Calculations on monoclinic C4H13Na5O16P2 (C2/c) with r2SCAN+rVV10 yield a nearest neighbours (H–O) of 0.98 Å, a nearest neighbours (H–C) of 1.09 Å, a nearest neighbours (C–O) of 1.26 Å, a nearest neighbours (P–O) of 1.50 Å and a nearest neighbours (Na–O) of 2.26 Å. Calculations on monoclinic Ca2GaRuO6 (P21/c) with DFT (r2SCAN) yield a nearest neighbours (Ru–O) of 1.95 Å, a nearest neighbours (Ga–O) of 1.97 Å and a nearest neighbours (Ca–O) of 2.32 Å. Calculations on LaYMg (Cmcm) with DFT (r2SCAN) yield a nearest neighbours (Y–Mg) of 3.32 Å and a nearest neighbours (La–Mg) of 3.40 Å. With DFT (r2SCAN), we obtain for Sc2Ni2Ge (C2/c) a nearest neighbours (Ni–Ni) of 2.35 Å, a nearest neighbours (Ni–Ge) of 2.41 Å and a nearest neighbours (Sc–Ni) of 2.69 Å. With DFT (r2SCAN), we obtain for cubic MnFeNiSi (F-43m) a nearest neighbours (Mn–Fe) of 2.44 Å and a nearest neighbours (Ni–Si) of 2.44 Å. Calculations on triclinic Ag2HgNpO6 (P-1) with DFT (r2SCAN) yield a nearest neighbours (Np–O) of 1.89 Å, a nearest neighbours (Hg–O) of 1.99 Å and a nearest neighbours (Ag–O) of 2.18 Å. Calculations on V5Co (Cmmm) with DFT (r2SCAN) yield a nearest neighbours (V–Co) of 2.49 Å and a nearest neighbours (V–V) of 2.52 Å. Calculations on tetragonal MgRh2IrB (P4/mmm) with DFT (r2SCAN) yield a nearest neighbours (Ir–B) of 2.04 Å, a nearest neighbours (Rh–B) of 2.04 Å and a nearest neighbours (Mg–Ir) of 2.88 Å. Calculations on orthorhombic Ti6RuZn5 (Cmmm) with DFT (r2SCAN) yield a nearest neighbours (Ti–Ru) of 2.65 Å and a nearest neighbours (Ti–Zn) of 2.68 Å. With DFT (r2SCAN), we obtain for tetragonal CrMnRh4Ga2 (P4/mmm) a nearest neighbours (Cr–Rh) of 2.59 Å, a nearest neighbours (Rh–Ga) of 2.59 Å and a nearest neighbours (Mn–Rh) of 2.62 Å. With r2SCAN+rVV10, we obtain for tetragonal Ba2PdPt3Bi4 (P-4m2) a nearest neighbours (Pt–Bi) of 2.75 Å, a nearest neighbours (Pd–Bi) of 2.79 Å and a nearest neighbours (Ba–Pd) of 3.57 Å. With r2SCAN+rVV10, we obtain for triclinic C13H10F3N3O2 (P-1) a nearest neighbours (H–O) of 0.97 Å, a nearest neighbours (H–N) of 1.04 Å, a nearest neighbours (C–H) of 1.08 Å, a nearest neighbours (C–O) of 1.24 Å, a nearest neighbours (C–N) of 1.29 Å and a nearest neighbours (C–F) of 1.34 Å. Calculations on triclinic C12H10CoN4O6V2 (P-1) with r2SCAN+rVV10 yield a nearest neighbours (C–H) of 1.07 Å, a nearest neighbours (C–N) of 1.32 Å, a nearest neighbours (C–C) of 1.36 Å, a nearest neighbours (V–O) of 1.62 Å and a nearest neighbours (Co–O) of 1.94 Å. Calculations on hexagonal CsMnF3 with r2SCAN+U yield a nearest neighbours (Mn–F) of 2.12 Å and a nearest neighbours (Cs–F) of 3.08 Å. With DFT (r2SCAN), we obtain for GaAlSn (F-43m) a nearest neighbours (Al–Sn) of 2.82 Å and a nearest neighbours (Ga–Al) of 2.82 Å. Calculations on InTaO4 (C2/m) with DFT (r2SCAN) yield a nearest neighbours (Ta–O) of 1.81 Å and a nearest neighbours (In–O) of 2.06 Å. Calculations on triclinic C4H10ClNO (P-1) with r2SCAN+rVV10 yield a nearest neighbours (H–N) of 1.04 Å, a nearest neighbours (C–H) of 1.09 Å, a nearest neighbours (C–O) of 1.41 Å and a nearest neighbours (H–Cl) of 2.02 Å. With r2SCAN+rVV10, we obtain for monoclinic Ba6Pt2CuBr3 (C2/m) a nearest neighbours (Ba–Pt) of 3.11 Å, a nearest neighbours (Ba–Cu) of 3.20 Å and a nearest neighbours (Ba–Br) of 3.43 Å. With DFT (r2SCAN), we obtain for cubic ZrNiRhAl (F-43m) a nearest neighbours (Ni–Al) of 2.69 Å, a nearest neighbours (Zr–Ni) of 2.69 Å and a nearest neighbours (Zr–Rh) of 2.69 Å. With DFT (r2SCAN), we obtain for orthorhombic YCoAl (Pnma) a nearest neighbours (Co–Al) of 2.53 Å and a nearest neighbours (Y–Co) of 2.86 Å. With DFT (r2SCAN), we obtain for rhombohedral Ag3RuO3F3 (R3) a nearest neighbours (Ru–O) of 1.80 Å, a nearest neighbours (Ru–F) of 2.06 Å, a nearest neighbours (Ag–O) of 2.25 Å and a nearest neighbours (Ag–F) of 2.34 Å. With DFT (r2SCAN), we obtain for trigonal ordered BaHg0.5Zn0.5OSe (P3m1) a nearest neighbours (Zn–O) of 1.88 Å, a nearest neighbours (Hg–O) of 2.18 Å, a nearest neighbours (Ba–O) of 2.55 Å, a nearest neighbours (Zn–Se) of 2.60 Å and a nearest neighbours (Hg–Se) of 2.69 Å. Calculations on orthorhombic ordered TiIBr0.5Cl0.5 (Pmn21) with r2SCAN+U+rVV10 yield a nearest neighbours (Ti–Cl) of 2.57 Å, a nearest neighbours (Ti–Br) of 2.70 Å and a nearest neighbours (Ti–I) of 2.91 Å. With r2SCAN+rVV10, we obtain for monoclinic RaFe2Se3 (Pm) a nearest neighbours (Fe–Se) of 2.39 Å and a nearest neighbours (Ra–Se) of 3.44 Å.